1. FeBe2H6 in Fm-3m: PBE calculated least direct gap 2.29 eV
2. Rb₂FeIO₆ in Fm-3m, cubic: r2SCAN+rVV10 calculated least direct gap 1.09 eV
3. CaBi₂Se₂S₂ in R-3m, rhombohedral: HSE06 calculated least direct gap 1.61 eV
4. tetragonal TlInSe₂: HSE06 calculated least direct gap 1.10 eV [expt.: smallest direct gap = 1.36 eV (TlSe type, single crystal, forbidden direct transition fit, optical absorption)]
5. CsYZnTe3 in Cmcm: r2SCAN calculated least direct gap 1.81 eV
6. Tl₂TcF₆ in P-3m1, trigonal: r2SCAN+rVV10 calculated least direct gap 2.79 eV
7. LiBC₂ in Cmcm, orthorhombic: HSE06 calculated least direct gap 0.50 eV
8. BiTeF in P3m1, trigonal: HSE06 calculated least direct gap 1.66 eV, calculated band gap with spin-orbit coupling 0.59 eV